DFT (r2SCAN) run on Al2Si in Pmma, #51 finished: magnetic moment = 0.00 μB per formula unit
DFT (r2SCAN) run on GaCoGe in P4/nmm, #129 (remark: other calculations of this phase find no net moment) finished: magnetic moment = 0.66 μB per formula unit
DFT (r2SCAN) run on NiCoMn2Te4 in P1 (remark: the magnetic order is undecided) finished: magnetic moment = 5.00 μB per formula unit
DFT-PBEsol run on Sc3B3N in P-3m1, #164 finished: magnetic moment = 0.00 μB per formula unit
DFT (r2SCAN) run on CrNbHfN3 in P3m1, #156 (remark: another spin order may be lower) finished: magnetic moment = 2.46 μB per formula unit
r2SCANh run on MgAg8As7Se16 in P-1, #2 finished: magnetic moment = 0.00 μB per formula unit
DFT (r2SCAN) run on Al2MnSi in P2_1/c, #14 finished: magnetic moment = 0.00 μB per formula unit
r2SCAN+rVV10 run on Sc2O in R-3m finished: magnetic moment = 0.00 μB per formula unit
DFT (r2SCAN) run on La2Bi2Ti2O3 in I4/mmm finished: magnetic moment = 0.00 μB per formula unit
DFT (r2SCAN) run on InZn2Sc2 in P4/mbm, #127 finished: magnetic moment = 0.00 μB per formula unit
DFT (r2SCAN) run on FeCdCuF6 in P-31c, #163 (remark: another spin order may be lower) finished: magnetic moment = 5.00 μB per formula unit
hybrid DFT (HSE06) run on VLaSrO4 in Cmcm, #63 (remark: another spin order may be lower) finished: magnetic moment = 2.00 μB per formula unit